Computed values

HSE06 run on (Bi0.104Sb0.896)2S3 (space group Pnma), disordered solid solution finished: calculated band gap = 1.87 eV
HSE06 run on K3Y2US6 (space group C2/m) finished: calculated band gap = 0.99 eV
PBEsol+DMFT run on TiSiC2 (space group R3m), -1% uniaxial strain along [0001] finished: calculated band gap = 1.28 eV
WC run on Ni2In3 (space group P-3m1), uniaxial ε_[11-20] = +1.5%, ε⊥ = 0 finished: calculated band gap = 0.00 eV
HSE06 run on TlPrP2S7 (space group P2_1/c) (remark: 4f levels left out) finished: calculated band gap = 3.37 eV
HSE06 run on SnVBr4 (space group P2/m) finished: calculated band gap = 2.69 eV
r2SCAN run on TiTaGeC (space group P-6m2) finished: calculated band gap = 0.00 eV
HSE06 run on Ni4BGe (space group P4/mmm) finished: calculated band gap = 0.00 eV
HSE12s run on LaAuAl (space group Imm2), (100) surface, 6.9 Å film finished: calculated band gap = 0.00 eV
LDA run on Nb2Pt2GeSi (space group Pmc2_1) finished: calculated band gap = 0.00 eV
HSE06 run on (Gd0.625Y0.375)2Ti2O7 (space group Fd-3m), disordered solid solution finished: calculated band gap = 4.45 eV
HSE06 run on MgCd4Se5 (space group I-4) finished: calculated band gap = 1.94 eV
HSE06 run on In3Al2N2P3 (space group R3m) finished: calculated band gap = 0.00 eV
HSE06 run on CaMn2(P2O7)2 (space group P1) finished: calculated band gap = 2.90 eV
MN12-SX run on BeZnGe2As4 (space group I-4), -1% axial strain in the [110] direction finished: calculated band gap = 0.95 eV
r2SCAN+rVV10 run on K2TlNpBr6 (space group P2_1/c) finished: calculated band gap = 1.87 eV
HSE06 run on TlIrS2 (space group R-3m) finished: calculated band gap = 0.50 eV
r2SCAN run on B20 CoSi (space group P2_13), +3% axial strain in the [111] direction finished: calculated band gap = 0.00 eV
HSE06 run on Sr3AgSn2 (space group Pnma) finished: calculated band gap = 0.00 eV
HSE06 run on Cs2GaAlTi2O8 (space group P2_1) finished: calculated band gap = 6.08 eV
HSE06 run on Pb2LaTaO6 (space group R-3) finished: calculated band gap = 3.94 eV
rVV10 run on C6F4I2 (space group P21/c), at 2 GPa finished: calculated band gap = 2.62 eV
HSE06 run on AgZn2InTe4 (space group I-4) finished: calculated band gap = 1.34 eV
HSE06 run on Ta2PdS5 (space group Cmcm) finished: calculated band gap = 0.52 eV
TM run on CoPtAl2 (space group P21) finished: calculated band gap = 0.00 eV
LDA run on BaP2O4H4 (space group Ccce) finished: calculated band gap = 4.63 eV
HSE06 run on K3Mo2O7Br (space group P6_3/mmc) finished: calculated band gap = 4.33 eV
HSE06 run on C38H32As2 (space group C2) finished: calculated band gap = 4.42 eV
rev-vdW-DF2 run on Ti4S5Se2Te (space group P3m1) finished: calculated band gap = 0.00 eV
HSE06 run on Sr5Ru8O24(O2)2 (space group P-1) finished: calculated band gap = 1.90 eV
HSE06 run on Ca2AuP (space group Amm2) finished: calculated band gap = 0.00 eV
LDA run on orthorhombic CsPbBr3 (space group Pnma), -2.4% axial strain in the [100] direction finished: calculated band gap = 2.61 eV